DFT results

PBEsol run on monoclinic Pt2NiCu3 [C2/m] finished: conventional cell volume = 150.4 Å³, number of formula units Z = 2
r2SCAN run on tetragonal Mn3Ni14Be8Si3 [P4/nmm] finished: unit cell volume = 552.7 Å³, number of atoms in the cell = 56